Calculated properties

Compound & Space group & Case & Functional & Result \\
\hline
intermetallic YCoAlGa & Cmc2$_{1}$ & - & r2SCAN & bulk modulus K 98 GPa \\
fcc Au(111) covered by kagome CoSn(0001) & - & - & r²SCAN+rVV10 & work of separation per unit area 2.67 J/m2; shortest film–substrate distance 2.58 Å; Φ(CoSn) − Φ(Au) -0.492 eV \\
La4BeAl2SiO12 & I4/mmm & - & HSE06 & V/N 10 A^3/atom \\
T2-MgAl$_{2}$C$_{2}$ & P$\bar{3}$m1 & at 600 K & r2SCAN & intragranular κ$_{lat}$ along the a axis (grain size 100 nm) 8.3 W/m-K; lattice thermal conductivity along the b axis within a single 100 nm grain 8.3 W/m-K; phonon thermal conductivity in the c direction inside one 100 nm grain 5.9 W/m-K \\